First-principles data

When Mg2InAl (I4/mmm) is calculated with r2SCAN, the In 5s partial density of states at the Fermi level per eV per In atom is 0.087, the In 5p partial density of states at the Fermi level per eV per In atom is 0.41 and the Al 3p partial density of states at the Fermi level per eV per Al atom is 0.45.